Computed values

Ta₄Nb₄Mo (I4/mmm, tetragonal); DFT-r2SCAN; cell volume V 318.2 Å³; number of formula units Z 2